Within HSEsol, KLiCdS2 [I-4m2, no. 119] is found to have a cell volume V (Z = 2) of 225.8 Å³.
Within HISS, SrPdSn3 [Fmm2, no. 42] is found to have a unit cell volume (20 atoms) of 520.3 Å³.
Within PBEsol, PbHfS3 [Pm-3m, no. 221] is found to have a cell volume V (Z = 1) of 118.5 Å³.
Within PBE, HfVSi [P4/nmm, no. 129] is found to have a unit cell volume (Z = 2) of 96.18 Å³ and a volume per atom of 16.03 Å³.
Within PET-OMAD-S (machine-learned potential), PtRhCuAl3 [Pmm2, no. 25] is found to have a conventional cell volume (6 atoms) of 95.91 Å³ and a volume per atom of 15.98 Å³.
Ta2NbAsP2 [Amm2, no. 38] was studied in r2SCAN+D3(BJ)-ATM, where its unit cell volume (12 atoms) equals 194.8 Å³.
Within PET-OMat-S (machine-learned potential), CoRhNi4Al8 [P2/m, no. 10] is found to have a volume of the conventional unit cell of 188.5 Å³ and a number of formula units Z of 1.
Within PBEsol, GaRu2Al [Fm-3m] is found to have a unit-cell volume of 212.2 Å³, a number of formula units Z of 4 and a volume per atom of 13.26 Å³.
Ti4GaSbN2 [P-6m2, no. 187] was studied in r²SCAN, where its cell volume equals 110.1 Å³, its number of formula units Z equals 1 and its volume per atom equals 13.76 Å³.
TaTi2Al6 [C222, no. 21] was studied in AM05, where its unit cell volume (18 atoms) equals 295.7 Å³ and its volume per atom equals 16.43 Å³.
ZrWO4 [P21/c, no. 14] was studied in r²SCAN, where its conventional cell volume equals 276.7 Å³, its number of atoms in the cell equals 24 and its volume per atom equals 11.53 Å³.
W3Co [Pm-3n, no. 223] was studied in HSE12s (remark: doubtful), where its unit-cell volume (Z = 2) equals 121.1 Å³ and its volume per atom equals 15.14 Å³.
CsBa2Pd2Si15 [I-4m2, no. 119] was studied in r²SCAN, where its unit-cell volume equals 1716 Å³, its number of formula units Z equals 4 and its volume per atom equals 21.45 Å³.
LiMg2ZnInO5 [P1] was studied in r²SCAN, where its cell volume V (20 atoms) equals 244.4 Å³.
TaMnIrRh [Pmmm, no. 47] was studied in r²SCAN (remark: doubtful: it relaxed to a cell whose proportions differ from the given one's by over 8%), where its volume of the unit cell (4 atoms) equals 59.37 Å³.
Within PBEsol, RuRh2 [P-3m1] is found to have a volume of the unit cell of 40.32 Å³, a number of formula units Z of 1 and a volume per atom of 13.44 Å³.
Within PET-OMat-S (machine-learned potential), Li2AgBi [F-43m] is found to have a unit cell volume of 321.1 Å³ and a number of atoms in the cell of 16.
Within PBEsol, SrMgSn2Se4 [Cmmm, no. 65] is found to have a cell volume of 410.8 Å³ and a number of atoms in the cell of 16.
V3C2N [Immm, no. 71] was studied in r²SCAN, where its cell volume V (Z = 2) equals 105.8 Å³.
Within PBEsol, HfTi2InB [P4/mmm, no. 123] is found to have a conventional cell volume of 84.11 Å³ and a number of atoms in the cell of 5.
Within PET-OMat-S (machine-learned potential), Mn6O [P-31m] (remark: doubtful: it relaxed to a cell whose proportions differ from the given one's by over 8%) is found to have a unit cell volume of 119.1 Å³ and a number of formula units Z of 1.
4H-ZnS was studied in rSCAN, where its unit cell volume equals 156.0 Å³ and its number of formula units Z equals 4.
cubic BaF2 [Fm-3m, no. 225] was studied in PBEsol, where its unit-cell volume (12 atoms) equals 235.1 Å³.
Al2Cu [P21/m, no. 11] was studied in r²SCAN, where its unit cell volume (6 atoms) equals 85.11 Å³.